DFT results

## Hg2P3Br (space group Pbcn)
r2SCAN results
elastic tensor component C11: 80.6 GPa
elastic tensor component C12: 36.4 GPa
elastic tensor component C13: 42.9 GPa
elastic tensor component C22: 60.9 GPa
elastic tensor component C23: 37.5 GPa
elastic tensor component C33: 86.8 GPa

## rhombohedral SnGaCu (space group R3̄m, #166)
r2SCAN results
unscreened Drude plasma frequency ħω_p: 7.86 eV
minimum Drude plasma frequency over polarization directions: 7.76 eV
position of the lowest plasmon resonance: 14.28 eV
localized surface plasmon resonance quality factor −ε1/ε2 at 633 nm: 0.89
fraction of incident sunlight absorbed by an opaque specimen: 23 %
visible transmittance T_vis at a film thickness of 10 nm: 11 %

## pseudobrookite-type TiAl₂O₅
r2SCAN+rVV10 results
bulk elastic modulus: 206 GPa

## tetragonal BeGeP₂ (space group I4̄2d, #122), point defect Vac(P)
r2SCAN with HSE06 band edges results
emission bandwidth at room temperature for electron capture by a center of charge +1: 0.27 eV

## Cs2Ca2PAs (space group P4mm)
PBEsol results
low-frequency dielectric constant: 12.7

## tetragonal TlAuAg₂Mg₂Sc₂ (space group P4̄m2, #115)
r2SCAN results
principal EFG component Vzz at the Sc site: -0.81 ×10²¹ V/m²
EFG asymmetry parameter η at the Sc site: 0.57
abs(CQ) for Sc: 4.30 MHz
highest pure quadrupole resonance frequency of scandium: 0.891 MHz
principal EFG component Vzz at the Mg site: -0.31 ×10²¹ V/m²

## trigonal Sn₂HfTe₆ (space group P3̄m1, #164)
rVV10 results
lowest Γ-point phonon frequency excluding acoustic modes (imaginary reported as negative): 13.24 1/cm

## cubic K₂NaCoN₆O₁₂ (space group Fm3̄, #202)
r2SCAN+U shifted to the HSE06 gap results
n∞: 1.82
ε∞: 3.30
n(589 nm): 1.88
Abbe number (νd): 18
direct absorption onset at α = 1 μm⁻¹: 4.47 eV
calculated absorption onset relative to the band gap: 0.11 eV
observed: refractive index 1.73

## rhombohedral Pt₂Te₃ (space group R3̄m, #166)
r2SCAN+rVV10 results
width of the hyperbolic region: 0.00 eV
mean ε2 over 800–2500 nm (interband only, no Drude term): 52

## triclinic C₁₅H₁₄BrCuN₃O₂ (space group P1̄, #2)
r2SCAN+rVV10 results
⟨q_Bader⟩(N): -1.31 e
⟨q_Bader⟩(H): 0.10 e
⟨q_Bader⟩(Cu): 1.04 e
⟨q_Bader⟩(C): 0.30 e
⟨q_Bader⟩(O): -1.23 e
⟨q_Bader⟩(Br): -0.60 e

## tetragonal Ag₃Cl₂F (space group I4/mmm, #139)
r2SCAN results
distance to the convex hull: 15 meV/atom
atomization energy per atom: 2.81 eV/atom
density: 5.94 g/cm^3

## Ca2Nb2O7 (space group C2/m), electrons
HSE06 + spin-orbit coupling results
maximum S²σ/τ at room temperature: 14 ×10¹⁰ W/(m K² s)
maximum S²σ/τ at 600 K: 14 ×10¹⁰ W/(m K² s)
maximum S²σ/τ at 900 K: 14 ×10¹⁰ W/(m K² s)